Simulation summary

* La2O2(O2) (C2/m): PBE0 electronic band gap at the PBE0 level 6.03 eV